Computed values

When holes in phenacite-type Ge₃N₄ is calculated with HSE06 + spin-orbit coupling, the S at carrier concentration 1e+18 cm⁻³ and T = 300 K is 714 uV/K, the S at carrier concentration 1e+19 cm⁻³ and T = 300 K is 516 uV/K, the S at carrier concentration 1e+20 cm⁻³ and T = 300 K is 318 uV/K and the S at carrier concentration 1e+21 cm⁻³ and T = 300 K is 124 uV/K.
We ran r²SCAN + spin-orbit coupling on electrons in wurtz-stannite AgCd₂GaSe₄ and found that its S at carrier concentration 1e+18 cm⁻³ and T = 300 K is -209 uV/K and its S at carrier concentration 1e+19 cm⁻³ and T = 300 K is -70 uV/K.
We ran r²SCAN + spin-orbit coupling on electrons in O₃ScY (space group Ibca) and found that its S at carrier concentration 1e+18 cm⁻³ and T = 300 K is -474 uV/K, its S at carrier concentration 1e+19 cm⁻³ and T = 300 K is -280 uV/K, its S at carrier concentration 1e+20 cm⁻³ and T = 300 K is -113 uV/K and its S at carrier concentration 1e+21 cm⁻³ and T = 300 K is -40 uV/K.
We ran HSE06 + spin-orbit coupling on electrons in AgBiO₃ (space group R3̄) and found that its S at carrier concentration 1e+18 cm⁻³ and T = 300 K is -42 uV/K, its S at carrier concentration 1e+19 cm⁻³ and T = 300 K is -49 uV/K and its S at carrier concentration 1e+20 cm⁻³ and T = 300 K is -27 uV/K.
We ran r²SCAN + spin-orbit coupling on holes in pabstite (BaO₉Si₃Sn) and found that its S at carrier concentration 1e+18 cm⁻³ and T = 300 K is 702 uV/K, its S at carrier concentration 1e+19 cm⁻³ and T = 300 K is 504 uV/K, its S at carrier concentration 1e+20 cm⁻³ and T = 300 K is 306 uV/K and its S at carrier concentration 1e+21 cm⁻³ and T = 300 K is 114 uV/K.
We ran r²SCAN + spin-orbit coupling on electrons in beta-quartz-type AlO₄P and found that its S at carrier concentration 1e+18 cm⁻³ and T = 300 K is -413 uV/K, its S at carrier concentration 1e+19 cm⁻³ and T = 300 K is -220 uV/K and its S at carrier concentration 1e+20 cm⁻³ and T = 300 K is -72 uV/K.
When electrons in tetragonal YOF (space group P4/nmm) is calculated with r²SCAN + spin-orbit coupling, the S at carrier concentration 1e+18 cm⁻³ and T = 300 K is -547 uV/K, the S at carrier concentration 1e+19 cm⁻³ and T = 300 K is -358 uV/K, the S at carrier concentration 1e+20 cm⁻³ and T = 300 K is -206 uV/K and the S at carrier concentration 1e+21 cm⁻³ and T = 300 K is -102 uV/K.
When electrons in Na2ZrSe3 (space group C2/m) is calculated with r²SCAN + spin-orbit coupling, the S at carrier concentration 1e+18 cm⁻³ and T = 300 K is -525 uV/K, the S at carrier concentration 1e+19 cm⁻³ and T = 300 K is -335 uV/K, the S at carrier concentration 1e+20 cm⁻³ and T = 300 K is -189 uV/K and the S at carrier concentration 1e+21 cm⁻³ and T = 300 K is -79 uV/K.
When holes in In₂Se₅ (space group Cc) is calculated with HSE06 + spin-orbit coupling, the S at carrier concentration 1e+18 cm⁻³ and T = 300 K is 600 uV/K, the S at carrier concentration 1e+19 cm⁻³ and T = 300 K is 403 uV/K, the S at carrier concentration 1e+20 cm⁻³ and T = 300 K is 214 uV/K and the S at carrier concentration 1e+21 cm⁻³ and T = 300 K is 68 uV/K.
When electrons in CsCu₃O₂ (space group P3̄m1) is calculated with r²SCAN + spin-orbit coupling, the S at carrier concentration 1e+18 cm⁻³ and T = 300 K is -570 uV/K, the S at carrier concentration 1e+19 cm⁻³ and T = 300 K is -372 uV/K, the S at carrier concentration 1e+20 cm⁻³ and T = 300 K is -186 uV/K and the S at carrier concentration 1e+21 cm⁻³ and T = 300 K is -71 uV/K.
We ran r²SCAN + spin-orbit coupling on electrons in LaS₄Ta (space group I4₁/amd) and found that its S at carrier concentration 1e+18 cm⁻³ and T = 300 K is -460 uV/K, its S at carrier concentration 1e+19 cm⁻³ and T = 300 K is -266 uV/K, its S at carrier concentration 1e+20 cm⁻³ and T = 300 K is -102 uV/K and its S at carrier concentration 1e+21 cm⁻³ and T = 300 K is -23 uV/K.
We ran HSE06 + spin-orbit coupling on electrons in K3SbSe4 (space group R3c) and found that its S at carrier concentration 1e+18 cm⁻³ and T = 300 K is -442 uV/K, its S at carrier concentration 1e+19 cm⁻³ and T = 300 K is -249 uV/K, its S at carrier concentration 1e+20 cm⁻³ and T = 300 K is -91 uV/K and its S at carrier concentration 1e+21 cm⁻³ and T = 300 K is -45 uV/K.
When electrons in Cl₄Nb (space group C2/m) is calculated with HSE06 + spin-orbit coupling, the S at carrier concentration 1e+18 cm⁻³ and T = 300 K is -629 uV/K, the S at carrier concentration 1e+19 cm⁻³ and T = 300 K is -431 uV/K, the S at carrier concentration 1e+20 cm⁻³ and T = 300 K is -240 uV/K and the S at carrier concentration 1e+21 cm⁻³ and T = 300 K is -82 uV/K.
We ran r²SCAN + spin-orbit coupling on holes in CuPPtS₂ (space group Cmc2₁) (remark: The undoped crystal's own electrons and holes change the coefficient by 10 μV/K or more up to 10¹⁹ per cm³ at 300 K, up to 10¹⁹ at 600 K and up to 10²⁰ at 900 K, and the second set's often at heavier doping and lower temperature too. Those values, of which some even have their sign reversed, hang on the gap, and on giving electrons and holes the same relaxation time. r2SCAN usually makes a gap too narrow. HSE06 gives these bands a gap of 0.71 eV) and found that its S at carrier concentration 1e+18 cm⁻³ and T = 300 K is 81 uV/K, its S at carrier concentration 1e+19 cm⁻³ and T = 300 K is 212 uV/K, its S at carrier concentration 1e+20 cm⁻³ and T = 300 K is 75 uV/K and its S at carrier concentration 1e+21 cm⁻³ and T = 300 K is 31 uV/K.
We ran r²SCAN + spin-orbit coupling on electrons in HgC4N2H4Br2 (space group C2/m) and found that its S at carrier concentration 1e+18 cm⁻³ and T = 300 K is -564 uV/K, its S at carrier concentration 1e+19 cm⁻³ and T = 300 K is -367 uV/K, its S at carrier concentration 1e+20 cm⁻³ and T = 300 K is -181 uV/K and its S at carrier concentration 1e+21 cm⁻³ and T = 300 K is -52 uV/K.
We ran HSE06 + spin-orbit coupling on holes in Ca₃N₂OZn (space group P4/mmm) and found that its S at carrier concentration 1e+18 cm⁻³ and T = 300 K is 556 uV/K, its S at carrier concentration 1e+19 cm⁻³ and T = 300 K is 360 uV/K, its S at carrier concentration 1e+20 cm⁻³ and T = 300 K is 182 uV/K and its S at carrier concentration 1e+21 cm⁻³ and T = 300 K is 46 uV/K.